TaTi7Si8 [Pmmm] | PET-OMAD-S (machine-learned potential) | unit cell volume: 229.4 Å³ | number of atoms in the cell: 16